DFT results

yttrium gallium garnet (YGG) was studied in DFT-r2SCAN, where its single-axis rms displacement u_rms (Y, 0 K) equals 0.035 angstrom, its single-axis rms displacement u_rms (Ga, 0 K) equals 0.035 angstrom and its single-axis rms displacement u_rms (O, 0 K) equals 0.052 angstrom.
Within r2SCAN with HSE06 band edges, a lanthanum atom occupying a barium lattice site in cubic Ba2TiSnO6 (No. 225) (remark: further charges may be stable) is found to have a (+1/0) defect level above the top of the valence band of 3.74 eV and a (+1/0) defect level below the bottom of the conduction band of 0.74 eV.
Within DFT-r2SCAN, SrCaCr2O8 (I-4m2) (remark: signs depend on the cell's orientation) is found to have a second harmonic generation (SHG) coefficient d31 of -0.49 pm/V.
Within r2SCAN+rVV10, monoclinic C10H14Cl4N4Zn (No. 15) is found to have a NN N–H separation of 1.02 angstrom, a NN C–H separation of 1.08 angstrom, a NN C–N separation of 1.33 angstrom, a NN H–Cl separation of 2.25 angstrom and a NN Zn–Cl separation of 2.26 angstrom.